DFT results

ScTiNi2Si2 (P21/m) by r2SCAN, from the optical spectrum -> conduction-electron plasma energy 1.81 eV
SrMg7P (I4mm), wavelength: 532, thickness: 10 by PBEsol, from the optical spectrum -> conduction-electron plasma energy 4.37 eV